r2SCAN predicts that Au3Cu4Zn4 (space group Immm) has a shear modulus of 30.6 GPa, a Young's modulus of 85.6 GPa, a Poisson ratio of 0.40, a density of 12 g/cm³, a hydrostatic bulk modulus of 140 GPa and a universal anisotropy index of 13.

r2SCAN predicts that CuZn3Zr (space group P2_1/m) has a shear modulus of 38.5 GPa, a Young's modulus of 104 GPa, a Poisson ratio of 0.35, a density of 7.69 g/cm³, a hydrostatic bulk modulus of 111 GPa and a universal anisotropy index of 4.3.